Simulation summary

tetragonal Br4Cl2In2Pd (I4/mmm), -1.5% uniaxial strain parallel to [001]
functional: r2SCAN
mean transverse normal strain: 0.519 %